CoFe6Ir [Cmmm, #65] by r2SCAN => electric field gradient Vzz at Co -0.83 ×10²¹ V/m², electric field gradient asymmetry η at the cobalt nucleus 0.62, magnitude of CQ(Co) 8.46 MHz, highest zero-field quadrupole resonance frequency of the Co nuclei 1.74 MHz
Ca3Au8Sn [R3m] by r2SCAN => electric field gradient Vzz at Sn 1.15 ×10²¹ V/m², electric field gradient asymmetry η at the tin nucleus 0.00
Ca5Mg2In [Pbam] by r2SCAN => electric field gradient Vzz at Mg 0.30 ×10²¹ V/m², electric field gradient asymmetry η at the magnesium nucleus 0.24, magnitude of CQ(Mg) 1.46 MHz, highest zero-field quadrupole resonance frequency of the Mg nuclei 0.434 MHz, electric field gradient Vzz at In 6.80 ×10²¹ V/m², electric field gradient asymmetry η at the indium nucleus 0.11
F4GaV [C2/c, #15] by r2SCAN+U => electric field gradient Vzz at Ga -4.53 ×10²¹ V/m², electric field gradient asymmetry η at the gallium nucleus 0.42, magnitude of CQ(Ga) 18.7 MHz, highest zero-field quadrupole resonance frequency of the Ga nuclei 9.64 MHz, electric field gradient Vzz at V -8.02 ×10²¹ V/m², electric field gradient asymmetry η at the vanadium nucleus 0.22
Hf2PdW [P4/mmm, #123] by r2SCAN => electric field gradient Vzz at Pd -9.45 ×10²¹ V/m², electric field gradient asymmetry η at the palladium nucleus 0.00, magnitude of CQ(Pd) 151 MHz, highest zero-field quadrupole resonance frequency of the Pd nuclei 45.2 MHz
Cu5Pd4 [I4/mmm, #139] by r2SCAN => electric field gradient Vzz at Pd -1.36 ×10²¹ V/m², electric field gradient asymmetry η at the palladium nucleus 0.79, magnitude of CQ(Pd) 21.7 MHz, highest zero-field quadrupole resonance frequency of the Pd nuclei 5.93 MHz
MgMnSnF6 [P312] by r2SCAN+U => electric field gradient Vzz at Mg 0.30 ×10²¹ V/m², electric field gradient asymmetry η at the magnesium nucleus 0.00, magnitude of CQ(Mg) 1.43 MHz, highest zero-field quadrupole resonance frequency of the Mg nuclei 0.429 MHz, electric field gradient Vzz at Mn 2.23 ×10²¹ V/m², electric field gradient asymmetry η at the manganese nucleus 0.00
PbCrPuO6 [P-31c] by r2SCAN+U => electric field gradient Vzz at Pb -9.85 ×10²¹ V/m², electric field gradient asymmetry η at the lead nucleus 0.00, electric field gradient Vzz at Cr -0.49 ×10²¹ V/m², electric field gradient asymmetry η at the chromium nucleus 0.00, magnitude of CQ(Cr) 1.79 MHz, highest zero-field quadrupole resonance frequency of the Cr nuclei 0.897 MHz
B3H12KSr [Pna21, #33] by r2SCAN => electric field gradient Vzz at K 0.68 ×10²¹ V/m², electric field gradient asymmetry η at the potassium nucleus 0.08, magnitude of CQ(K) 0.989 MHz, highest zero-field quadrupole resonance frequency of the K nuclei 0.495 MHz, electric field gradient Vzz at Sr -1.41 ×10²¹ V/m², electric field gradient asymmetry η at the strontium nucleus 0.98
Br6CsHfRb [P-31c, #163] by r2SCAN+rVV10 => electric field gradient Vzz at Br 15.8 ×10²¹ V/m², electric field gradient asymmetry η at the bromine nucleus 0.12, magnitude of CQ(Br) 118 MHz, highest zero-field quadrupole resonance frequency of the Br nuclei 59.0 MHz
CsHg2Rb3Sn2 [Pm, #6] by r2SCAN => electric field gradient Vzz at Cs -3.81 ×10²¹ V/m², electric field gradient asymmetry η at the cesium nucleus 0.03, magnitude of CQ(Cs) 0.316 MHz, highest zero-field quadrupole resonance frequency of the Cs nuclei 0.068 MHz
NbSeTa [P4/nmm, #129] by r2SCAN+rVV10 => electric field gradient Vzz at Ta 15.2 ×10²¹ V/m², electric field gradient asymmetry η at the tantalum nucleus 0.00, magnitude of CQ(Ta) 1165 MHz, highest zero-field quadrupole resonance frequency of the Ta nuclei 250 MHz, electric field gradient Vzz at Nb 0.61 ×10²¹ V/m², electric field gradient asymmetry η at the niobium nucleus 0.00